First-principles data

At the DFT (PBEsol) level, SrBi2O6 in P-31m, trigonal shows a cell volume V (Z = 1) of 144.2 Å³.
At the GFN1-xTB (tight binding) level, hexagonal close-packed Ge shows a cell volume V (2 atoms) of 36.73 Å³.
According to r²SCAN+U, CrNbO4 in I4_1md, tetragonal has a cell volume V (24 atoms) of 261.6 Å³ and a volume per atom of 10.90 Å³.
According to DFT (r2SCAN), NaNb2CO2 in P63/mmc has a cell volume V (12 atoms) of 137.8 Å³.
According to hybrid DFT (HSE06), SrZn2O3 in Cmmm has a cell volume V (Z = 2) of 168.5 Å³.
At the DFT (PBEsol) level, BaMg4Sn2Si in P4/mmm, tetragonal shows a cell volume V (8 atoms) of 205.9 Å³ and a volume per atom of 25.74 Å³.
At the DFT (r2SCAN) level, AcSCl in P4/nmm, tetragonal shows a cell volume V of 180.0 Å³ and a number of formula units Z of 2.
At the HSE06+D3 level, fcc Ar in Fm-3m, cubic shows a cell volume V of 170.1 Å³ and a number of atoms in the cell of 4.
At the r²SCAN+rVV10 level, BaIr2Sb2 in I4/mmm shows a cell volume V of 245.3 Å³ and a number of atoms in the cell of 10.
At the r²SCAN+rVV10 level, CsLuCdTe3 in Cmcm, orthorhombic shows a cell volume V (24 atoms) of 866.4 Å³ and a volume per atom of 36.10 Å³.
At the r²SCAN+SOC level, IrPt2 in P-3m1, trigonal shows a cell volume V (3 atoms) of 44.80 Å³.
At the DFT (PBEsol) level, NbMoN2 in Pmm2, orthorhombic shows a cell volume V of 41.09 Å³, a number of formula units Z of 1 and a volume per atom of 10.27 Å³.
At the DFT (r2SCAN) level, La2FeN3 in Immm, orthorhombic shows a cell volume V of 179.2 Å³ and a number of formula units Z of 2.
At the Stillinger-Weber (force field) level, Zn3STe2 in Imm2, orthorhombic shows a cell volume V (12 atoms) of 305.2 Å³.
At the r²SCAN+D3 level, 2H-LiNbS2 shows a cell volume V of 123.8 Å³ and a number of atoms in the cell of 8.
According to r²SCAN+U, SbF5 in P21 has a cell volume V (12 atoms) of 196.6 Å³.
According to DFT (PBE), tetragonal YC2 in I4/mmm, tetragonal has a cell volume V of 83.76 Å³, a number of formula units Z of 2 and a volume per atom of 13.96 Å³.
At the r²SCAN+U+rVV10 level, VCl3 in P-1, triclinic shows a cell volume V (Z = 2) of 184.7 Å³.
According to DFT (r2SCAN), Hf2SnGeO8 in C222, orthorhombic has a cell volume V (24 atoms) of 312.6 Å³.
According to r²SCANh, Fe2P in P-62m has a cell volume V (9 atoms) of 107.4 Å³.
At the DFT (PBEsol) level, ordered CdS0.75Se0.25 in Pm, monoclinic shows a cell volume V of 408.1 Å³, a number of atoms in the cell of 16 and a volume per atom of 25.51 Å³.
According to r²SCAN+rVV10, ZnIn2Te3S in P1, triclinic has a cell volume V of 217.1 Å³ and a number of atoms in the cell of 7.
According to DFT (r2SCAN), NaCaCu2Sb2 in P-3m1 has a cell volume V of 144.7 Å³ and a number of atoms in the cell of 6.
At the DFT (r2SCAN) level, NaLi2MoO4 in I-42m shows a cell volume V of 183.9 Å³, a number of formula units Z of 2 and a volume per atom of 11.49 Å³.